Calculated properties

Ti6C3N2 in C2/m by vdW-DF2 => N(E) within ~0.4 eV of EF 0.403 states/eV per atom
paramontroseite vanadium dioxide in Pnma, (010) in-plane biaxial strain of -1.2% by optB86b-vdW+SOC => N(E) within ~0.4 eV of EF 0.528 states/eV per atom, max. atomic spin moment ms 1.019 μB, maximum absolute m_orb over all atomic sites 0.024 μB
ThSi2-type yttrium disilicide by HSE => N(E) within ~0.4 eV of EF 0.329 states/eV per atom
Co4CuSe8 in F-43m, (111) in-plane biaxial strain of -1% by GGA-PBEsol => N(E) within ~0.4 eV of EF 0.528 states/eV per atom, strain energy 0.566 meV per atom, mean biaxial stress (tension positive) -0.566 GPa
BaCu2Ga in C2/m by GGA-PBEsol (remark: doubtful) => N(E) within ~0.4 eV of EF 0.598 states/eV per atom
ZrPt2Se6 in P-3m1, Hf_Zr defect, 1-in-4 replacement by r²SCAN+D3(BJ) => N(E) within ~0.4 eV of EF 0.122 states/eV per atom
CoAlSi in P21/m, Si_Co^{0} defect, 36-atom host supercell by r²SCAN => N(E) within ~0.4 eV of EF 0.395 states/eV per atom
Co2PtCu4Al3 in P3m1, V_Co^{0} defect (11-fold site), 30-atom host supercell by GGA-PBEsol => N(E) within ~0.4 eV of EF 0.759 states/eV per atom, spin polarisation near the Fermi level -17.53 %, total spin magnetic moment of the cell 2.028 μB, max. atomic spin moment ms 1.012 μB
HfZr3STe7 in P3m1, +0.8% biaxial strain in the (0001) plane by MVS => N(E) within ~0.4 eV of EF 0.164 states/eV per atom
MgZr2In in I4/mmm, neutral N interstitial, 32-atom cell by r²SCAN => N(E) within ~0.4 eV of EF 0.758 states/eV per atom
SnPb3 in I-42d by MS2 => N(E) within ~0.4 eV of EF 0.527 states/eV per atom
AgIn4SbSe8 in R3m, V_Se^{0} defect (next to 3 In and 1 Sb), 28-atom host supercell by r²SCAN => N(E) within ~0.4 eV of EF 0.047 states/eV per atom
V6WGe in Amm2, neutral Ge-on-V antisite (site 1 of 4), 32-atom cell by GGA-PBEsol => N(E) within ~0.4 eV of EF 0.844 states/eV per atom
MnCoNi3 in Cm by r²SCAN+rVV10 => N(E) within ~0.4 eV of EF 0.934 states/eV per atom, spin polarisation near the Fermi level -64.36 %, max. atomic spin moment ms 3.498 μB
Fe6CoPd3Ni2 in P4mm, Li_Pd defect (site 2 of 3), with 16.7% lithium by GGA-PBEsol => N(E) within ~0.4 eV of EF 0.898 states/eV per atom, spin polarisation near the Fermi level -49.19 %, total spin magnetic moment of the cell 39.8 μB, max. atomic spin moment ms 2.838 μB
HfCoAl in P31m, Ru_Co defect (9-fold site), 1-in-9 replacement by r²SCAN+rVV10 => N(E) within ~0.4 eV of EF 0.655 states/eV per atom